Calculated properties

Ca2NbO3 [C2/m] by PET-OMat-S (machine-learned potential) => conventional cell volume 152.5 Å³, number of formula units Z 2
hexagonal NbMoPt₆ [P6̄m2] by HSE06 hybrid DFT => volume of the conventional unit cell (Z = 1) 122.1 Å³, volume per atom 15.26 Å³
BaFeTe3 [P-1] by r2SCAN meta-GGA => unit cell volume 360.9 Å³, number of atoms in the cell 10, volume per atom 36.09 Å³
trigonal Fe₂SnGe [P3̄m1] by r2SCAN meta-GGA => conventional cell volume 1256 Å³, number of formula units Z 18
Cd4HgTe5 [I-4m2] by DFT (PBEsol) => unit-cell volume (20 atoms) 684.9 Å³
BaCrO4 [Pnma] by SCAN => cell volume V (24 atoms) 366.5 Å³
monoclinic KHf₂₀Ta₆C₂₄Se₄ [Pm] by r2SCAN meta-GGA => cell volume V (55 atoms) 751.9 Å³
tetragonal SrSi₂ (strontium disilicide) [I4/mmm] by optB88-vdW => cell volume V (6 atoms) 171.9 Å³, volume per atom 28.65 Å³